Calculated properties

* Sr$_{2}$InTaO$_{6}$(11$\bar{1}$) [C2/m], outermost layer O, subsurface InTaO$_{2}$, from the bulk band edges: HSE surface electron affinity 1.10 eV
* FeCrO3 [R-3], (10-11) surface, ending in O over Fe, from the bulk band edges: r²SCAN+U surface electron affinity 4.41 eV
* Ba$_{2}$LaSbO$_{6}$(10$\bar{1}$1) [R$\bar{3}$], outermost layer half a layer of La, subsurface O, from the bulk band edges: HSE surface electron affinity -2.00 eV
* alpha-Ga$_{2}$O$_{3}$(10$\bar{1}$1) [R$\bar{3}$c], outermost layer O, subsurface Ga, from the bulk band edges: r²SCAN surface electron affinity 4.80 eV; vs experiment: Ga2O3 (C2/m): surface electron affinity 4 eV (approximate)